SevenNet-l3i5 (machine-learned potential) run on Ti4Mn3Pd in P4/mmm finished: volume of the conventional unit cell (8 atoms) = 111.6 Å³
LDA run on Sc2AlGa3N6 in P2/m finished: volume of the conventional unit cell = 116.3 Å³, number of atoms in the cell = 12, volume per atom = 9.688 Å³
r²SCAN run on ScIn2Al2N5 in R3m finished: volume of the conventional unit cell (hexagonal axes) = 796.8 Å³, number of formula units Z = 6, volume per atom = 13.28 Å³
PBEsol run on Cd5SeTe4 in I-4 finished: volume of the conventional unit cell = 658.6 Å³, number of atoms in the cell = 20
r2SCAN+SOC run on Pd3In in Pmmn finished: volume of the conventional unit cell = 127.9 Å³, number of formula units Z = 2
PBEsol run on B20 RuGe finished: volume of the conventional unit cell = 112.7 Å³, number of atoms in the cell = 8
PBE run on Pd12ZnAl3 in P4/mmm finished: volume of the conventional unit cell = 238.4 Å³, number of formula units Z = 1, volume per atom = 14.90 Å³
HSE12 run on Ag8Ni in I4/mmm finished: volume of the conventional unit cell (Z = 2) = 303.6 Å³
r2SCAN+rVV10 run on γ-MgAgSb finished: volume of the conventional unit cell (12 atoms) = 272.5 Å³, volume per atom = 22.71 Å³
PBEsol run on IrSbSe in Pmn21 finished: volume of the conventional unit cell (Z = 2) = 123.1 Å³
r²SCAN run on IrPd2Al2Bi in I4/mmm finished: volume of the conventional unit cell (Z = 4) = 412.6 Å³, volume per atom = 17.19 Å³
PBE+D3(BJ) run on In6N5P in P3m1 finished: volume of the conventional unit cell = 208.2 Å³, number of atoms in the cell = 12
LDA run on Al6P2AsSb3 in P3m1 finished: volume of the conventional unit cell (12 atoms) = 293.0 Å³
mBEEF run on Be2ZnCdSe4 in I-4 finished: volume of the conventional unit cell = 337.7 Å³, number of formula units Z = 2, volume per atom = 21.11 Å³
PBEsol run on hexagonal YSF finished: volume of the conventional unit cell (Z = 4) = 231.4 Å³, volume per atom = 19.28 Å³
r2SCAN+U+rVV10 run on CrVICl3 in C2/c finished: volume of the conventional unit cell = 622.6 Å³, number of atoms in the cell = 24